Calculated properties

Task: estimate the r²SCAN with HSE06 band edges result for N replacing O (N_O) in La2 O4 (space group C2/m) (4i, frac. coords. 0.43 0 0.57, atomic μ fixed by the host's decomposition phases).
Answer: formation energy E_f of the defect with charge +1 for a Fermi level at the top of the valence band 1.42 eV, formation energy E_f of the defect with charge 0 for a Fermi level at the top of the valence band 3.39 eV and formation energy E_f of the defect with charge -1 for a Fermi level at the top of the valence band 6.16 eV

Task: estimate the r²SCAN+rVV10 result for cubic gallium arsenide (100) with an orthorhombic RbO(001) overlayer.
Answer: work of separation 0.349 J m-2, minimum distance across the interface d_min 3.65 Å and interfacial dipole -2.50 eV

Q: What does HSE06 give for Cu vacancy in Cu2GaAlSe2S2 (space group C2) (site 2a at 0 0 0)?
A: The (0/-) acceptor level above the valence band is 0.10 eV and the (0/-) acceptor level below the conduction band is 2.07 eV.

Q: What does r²SCAN give for Np1 O6 Pa1 Tl1 (space group Imma)?
A: The principal component of the electric field gradient at the thallium site is -19.6 ×10²¹ V/m² and the asymmetry parameter of the electric field gradient at Tl is 0.23.

Q: What does r²SCAN give for C2 Ge1 Mo4 Sn1 (space group P-6m2)?
A: The cell volume per atom is 14 Å³ per atom.

Task: estimate the r²SCAN result for the (10-11) surface of Ta10Ga6C (space group P-31m) (ending in Ta over TaGa).
Answer: shift of the outer Ta atoms toward the vacuum, relative to the slab midplane -0.45 Å

Q: What does r²SCAN give for Cu1 Fe1 O5 Ra1 Y1 (space group P4mm)?
A: The critical temperature for antiferromagnetic order is 404 K, the MFA critical temperature T_c is 767 K, the Curie-Weiss temperature θ_CW is -784 K, the energy span of the magnon dispersion is 461 meV, the maximum magnon propagation speed is 43 km/s and the slowest magnon speed is 15 km/s.

Task: estimate the r²SCAN with HSE06 band edges result for a Ca-site vacancy (V_Ca) in Ca5 S6 Sr1 (space group C2/m) (Wyckoff position 4g (0, 0.33, 0)).
Answer: ZPL energy for electron capture by the -1 charge state 2.58 eV, relaxation energy E_rel (electron capture, initial charge -1) 0.49 eV, average phonon energy ⟨ħω⟩ for electron trapping at a defect of charge -1 30 meV, lower bound on the Huang–Rhys factor S for electron capture in charge state -1 16.7, classical nonradiative multiphonon (NMP) barrier for electron capture in charge state -1 2.20 eV and emission maximum assuming radiative electron capture by a center of charge -1 2.08 eV

Q: What does r²SCAN+rVV10 give for Cu(111) on Li2CO3(001) (zabuyelite structure) (remark: this method failed a lab check: a work of adhesion's change between two substrates)?
A: The work of separation is 0.41 J m-2, the W_ad (capped at 2γ_metal) is 0.41 J m-2 and the Young–Dupré contact angle is 141 °.

Q: What does r²SCAN with HSE06 band edges give for interstitial O (O_i) in K1 O2 Tl1 (space group R-3m) (at the allowed chemical potentials that minimize its formation energy)?
A: The formation energy E_f of the defect with charge +1 for a Fermi level at the top of the valence band is 1.50 eV and the formation energy E_f of the defect with charge 0 for a Fermi level at the top of the valence band is 2.50 eV.

Q: What does r²SCAN give for Sr2Pd3Ga5 (space group Ibam)?
A: The absorption cross section per particle volume (C_abs/V) for a small sphere immersed in water, 400 to 700 nm is 28 μm²/μm³ and the absorption cross section per particle volume (C_abs/V) for a small sphere immersed in water, 700 to 1350 nm is 4.1 μm²/μm³.

Task: estimate the r²SCAN+U result for Cu1 F3 Tl1 (space group I4/mcm).
Answer: formation energy relative to the convex hull 0.0 meV per atom, mass density 7.52 g/cm^3 and SOC-corrected formation energy -1.898 eV per atom

Task: estimate the r²SCAN with spin–orbit coupling result for free holes in Cd1 Hg2 S3 (space group Cmc2_1) (remark: The undoped crystal's own electrons and holes change the coefficient by 10 μV/K or more up to 10¹⁸ per cm³ at 600 K and up to 10¹⁹ at 900 K, and the second set's often at heavier doping and lower temperature too. Those values, of which some even have their sign reversed, hang on the gap, and on giving electrons and holes the same relaxation time. r2SCAN usually makes a gap too narrow. HSE06 gives these bands a gap of 1.02 eV).
Answer: (S²σ/τ)_max at T = 300 K 8.9 ×10¹⁰ W/(m K² s), (S²σ/τ)_max at T = 600 K 28 ×10¹⁰ W/(m K² s) and (S²σ/τ)_max at T = 900 K 48 ×10¹⁰ W/(m K² s)

Q: What does PET-OMat-S (machine-learned potential) give for Cu1 Ga2 La1 Zn1 (space group I-4m2)?
A: The lowest optical-branch frequency at the BZ center (negative for an imaginary mode) is 50.73 cm^-1.

Q: What does r²SCAN give for Ge1 Ir1 S1 (space group P2_1/c) (T/K = 600)?
A: The median mean free path Λ of thermal energy carriers is 53 nm, the thermal-conductivity-weighted median phonon group velocity is 2.8 km/s and the median heat-carrier lifetime is 18 ps.

Q: What does r²SCAN give for MAX-phase V2GaC?
A: The sum of the 0 K compliance matrix elements S11 and S12 is 3.06 1/TPa, the elastic compliance S13 at 0 K is -1.18 1/TPa and the elastic compliance S33 at 0 K is 4.01 1/TPa.

Q: What does r²SCAN give for a neutral In-site vacancy (V_In) in Ag1 Au2 In1 Sb2 (space group P-4m2) (24 atoms per supercell)?
A: The mean radial shift ⟨Δr⟩ of the defect's first neighbours (negative if inward) is 0.032 Å and the largest displacement magnitude among host-lattice atoms is 0.156 Å.

Task: estimate the r²SCAN with spin–orbit coupling result for Cd1 Cu2 S2 Sn1 Te2 (space group Fmm2) (remark: The undoped crystal's own electrons and holes change the coefficient by 10 μV/K or more up to 10¹⁹ per cm³ at 300 K, up to 10²⁰ at 600 K and up to 10²⁰ at 900 K, and the second set's often at heavier doping and lower temperature too. Those values, of which some even have their sign reversed, hang on the gap, and on giving electrons and holes the same relaxation time. r2SCAN usually makes a gap too narrow. HSE06 gives these bands a gap of 0.53 eV).
Answer: intrinsic σ/τ along the a axis at 300 K 0.44 ×10¹⁸ per Ω m s, intrinsic σ/τ along the a axis at 600 K 2.2 ×10¹⁸ per Ω m s, intrinsic σ/τ along the a axis at 900 K 5.4 ×10¹⁸ per Ω m s, intrinsic b-axis conductivity normalised by the relaxation time τ at 300 K 0.27 ×10¹⁸ per Ω m s, intrinsic b-axis conductivity normalised by the relaxation time τ at 600 K 1.4 ×10¹⁸ per Ω m s and intrinsic b-axis conductivity normalised by the relaxation time τ at 900 K 3.4 ×10¹⁸ per Ω m s

Task: estimate the r²SCAN result for Fe2Ni5Ir2 (space group C2/m).
Answer: principal component of the electric field gradient at the iron site 2.03 ×10²¹ V/m²

Experiment gives CaF2 (Fm-3m) a shear modulus of 42.5 GPa (fluorite), a Young's modulus of 98.6 GPa (298 K, Irtran 3), a C11 of 165 GPa (single crystal, 220 K), a C12 of 44.01 GPa (single crystal), a C44 of 33.7 GPa (cubic, single crystal) and a Poisson's ratio of 0.29 (fluorite).
Q: What does r²SCAN give for CaF2 (space group Fm-3m)?
A: The Hill shear modulus is 44.74 GPa, the polycrystalline Young's modulus (Hill) is 115.3 GPa, the single-crystal elastic constant C11 is 171.2 GPa, the single-crystal elastic constant C12 is 50.65 GPa, the single-crystal elastic constant C44 is 36.61 GPa and the ν (Hill average) is 0.288.

Q: What does r²SCAN give for CaRhIrO6 (space group P-31c)?
A: The principal component of the electric field gradient at the calcium site is -1.04 ×10²¹ V/m², the asymmetry parameter of the electric field gradient at Ca is 0.26, the unsigned quadrupole coupling constant (QCC) of Ca is 1.02 MHz, the maximum calcium nuclear quadrupole resonance (NQR) frequency is 0.217 MHz and the principal component of the electric field gradient at the rhodium site is 3.42 ×10²¹ V/m².

Task: estimate the PBEsol+DMFT result for C1 N4 Ta3 V2 (space group P3m1).
Answer: maximum long-time d-shell magnetic moment in the paramagnetic phase 0.209 Bohr magnetons, largest equal-time local magnetic moment of any d shell 1.718 Bohr magnetons and quasiparticle mass enhancement 1.147

Q: What does r²SCAN give for the vacancy–Si complex (V_O–Si_Ge) in alpha-quartz germanium(IV) oxide (remark: Si_Ge–v_O(+2) may not be converged)?
A: The metastable (2+/+) double donor level above the valence band is 2.28 eV.

Task: estimate the r²SCAN+rVV10 result for Bi1 Sn2 Sr2 (space group P4/mbm).
Answer: plasma frequency 3.39 eV, rms electron group velocity at E_F 7.48 ×10⁵ m/s, ρλ 33.0 ×10⁻¹⁶ Ω m², minimum plasma frequency 3.21 eV, max. plasma freq. 3.73 eV and product of resistivity and electron mean free path along the most favourable axis 23.9 ×10⁻¹⁶ Ω m²

Q: What does PET-OMat-S (machine-learned potential) give for Sc2CS (space group P-4m2)?
A: The cell volume per atom is 20 Å³ per atom.

Q: What does r²SCAN give for Ag1 O2 Rh1 (space group P6_3/mmc)?
A: The average electron effective mass is 0.49 mₑ.

Q: What does r²SCAN+rVV10 give for C16H16BFeP (space group P-1)?
A: The principal component of the electric field gradient at the phosphorus site is -9.91 ×10²¹ V/m² and the asymmetry parameter of the electric field gradient at P is 0.22.

Q: What does r²SCAN with independent particles and r²SCAN's gap, where absorption reaches 1 per μm give for chalcopyrite zinc germanium diphosphide (space group I-42d) (gap: own, wavelength: 589, thickness: 500) (remark: by direct transitions alone, 0.54 eV above the indirect gap)?
A: The threshold energy hν for an absorption coefficient of 1 per micron is 1.97 eV.

Task: estimate the r²SCAN with HSE06 band edges result for Li replacing Sr (Li_Sr) in F6 Ni1 Sr1 (space group R-3m).
Answer: (0/-) acceptor level above the valence band 0.26 eV and (0/-) acceptor level below the conduction band 3.68 eV

Task: estimate the r²SCAN+rVV10 result for In1 La1 Mg1 Se3 (space group Cmcm) (remark: has imaginary modes).
Answer: largest imaginary phonon frequency -23 cm^-1, maximum phonon wavenumber 337 cm^-1 and ω_LO,max at Γ 337 cm^-1

Q: What does HSE06 give for La1 Na3 S3 (space group R-3)?
A: The computed energy band gap is 4.1 eV.

Q: What does Boltzmann equation in r²SCAN+rVV10, with Be's mass set to 40 give for Be2TeSe (space group I-42d) (temperature: 300, mass of: Be, mass: 40.0)?
A: The relative coherence contribution to the lattice thermal conductivity at 300 K (BTE, r2SCAN, one element's mass changed) is 0.90 %, the relative weight of four-phonon processes in the scattering of heat-conducting phonons at 300 K after changing the mass of one atomic species (r2SCAN Boltzmann transport) is 6.4 %, the κ-weighted median phonon MFP at 300 K with mass substitution on one element (Boltzmann transport, r2SCAN meta-GGA) is 147.9 nm, the κ_ph,a (300 K, r2SCAN BTE, modified mass for one atomic species) is 29.75 W/mK, the b-axis lattice thermal conductivity at 300 K (BTE, r2SCAN) with the atomic mass of one element changed is 29.75 W/mK and the phonon thermal conductivity in the c direction at 300 K from the BTE with r2SCAN force constants and one element assigned a different mass is 28.99 W/mK.